compound  symmetry  method  remark  result
TiMgB4  P6/mmm, no. 191  r2SCAN meta-GGA  -  volume of the unit cell 108.5 Å³; number of formula units Z 2
K3SbBr6  Fm-3m, no. 225  revTPSS  -  unit cell volume 1655 Å³; number of formula units Z 4; volume per atom 41.37 Å³
Pt3CoSi4  Pm, no. 6  DFT (PBEsol)  -  cell volume (Z = 1) 111.3 Å³
VSr3AsO8  R3m, no. 160  AM05  -  volume of the conventional unit cell (hexagonal axes) 546.8 Å³; number of formula units Z 3
ordered Zr0.75Ti0.25S2  Pmm2, no. 25  MACE-MPA-0 (machine-learned potential)  -  unit cell volume 298.6 Å³; number of atoms in the cell 12; volume per atom 24.88 Å³
BiAuTe2O8  P2, no. 3  DFT (PBEsol)  doubtful: the cell's symmetry or starting geometry may have kept it from a lower structure  conventional cell volume 181.0 Å³; number of atoms in the cell 12
ordered HgTe0.25S0.75  P-43m, no. 215  Stillinger-Weber (force field)  -  volume of the conventional unit cell (8 atoms) 216.4 Å³
SnHf3O8  Immm, no. 71  r2SCAN meta-GGA  -  volume of the conventional unit cell (24 atoms) 299.3 Å³
SiSe2  P21/c  DFT-LDA  -  volume of the unit cell (Z = 4) 301.4 Å³
Sb2S5  C2/c  r2SCAN+D3(BJ)-ATM  -  unit cell volume (28 atoms) 682.1 Å³
Al2TiSi  I4/mmm, no. 139  SevenNet-l3i5 (machine-learned potential)  -  unit cell volume (Z = 2) 121.1 Å³
Ca3Na2Cl8  C2/m, no. 12  r2SCAN+rVV10  -  volume of the conventional unit cell 712.1 Å³; number of formula units Z 2; volume per atom 27.39 Å³
VWIrNi  Pmmm  vdW-DF-cx  -  unit cell volume 53.02 Å³; number of atoms in the cell 4
In2O  Pn-3m, no. 224  PBE+SOC  -  unit cell volume (Z = 2) 139.0 Å³; volume per atom 23.16 Å³
Ti3TcRh2  P4/mmm  r2SCAN meta-GGA  -  conventional cell volume 88.38 Å³; number of atoms in the cell 6; volume per atom 14.73 Å³
AlGaPt2Sr  I-4m2, no. 119  DFT (PBEsol)  -  unit cell volume 195.7 Å³; number of atoms in the cell 10